Cr3Ir [Pm-3n, cubic] was studied in r2SCAN, where its plasma energy equals 2.61 eV, its rms band velocity at the Fermi level equals 1.94 ×10⁵ m/s and its product of resistivity and mean free path equals 14.9 ×10⁻¹⁶ Ω m².

Ruddlesden-Popper dibarium stannate [I4/mmm, tetragonal] was studied in PBEsol0 (remark: without LO-TO splitting), where its ω_max(Γ) equals 639 cm-1.

Within r²SCAN+rVV10, C8H14O10 [P2_1/c, monoclinic] is found to have an energy above hull (E_hull) of 86 meV/atom, a crystal binding energy relative to isolated atoms of 4.65 eV atom⁻¹ and a mass per unit volume of 1.69 g/cc.

Sr3SnN [Cmmm, orthorhombic] was studied in r²SCAN+rVV10, where its solar energy absorption of an opaque layer equals 64 %, its visible light transmission (VLT) through a 10 nm film equals 37 %, its energy width ΔE of the hyperbolic window equals 0.00 eV and its average interband ε₂ between 800 and 2500 nm equals 5.6.